| Formula | Symmetry | Theory | Result |
|---|---|---|---|
| InV3O9 | C2/c | r2SCAN | electron Fröhlich coupling constant 5.16; electron polaron binding energy Ep 341 meV; average energy of the polar longitudinal-optic modes 61 meV |
| Ba3V2O8 | R-3m | r2SCAN | electron Fröhlich coupling constant 7.19; hole Fröhlich parameter αh 7.88; average energy of the polar longitudinal-optic modes 34 meV |
| Ca2W3O8 | Cm | r²SCAN+U | electron Fröhlich coupling constant 4.53; hole Fröhlich parameter αh 3.12; binding energy of the hole polaron 221 meV; average energy of the polar longitudinal-optic modes 69 meV |
| YAlSe3 | Ama2 | r²SCAN+rVV10 and r²SCAN | electron Fröhlich coupling constant 1.43; electron polaron binding energy Ep 47 meV; polaron mass for electrons 0.87 m0; hole Fröhlich parameter αh 1.54; binding energy of the hole polaron 51 meV |
| Ba2YBiO6 | C2/m | r2SCAN | electron Fröhlich coupling constant 2.19; electron polaron binding energy Ep 119 meV; polaron mass for electrons 0.78 m0; average energy of the polar longitudinal-optic modes 53 meV |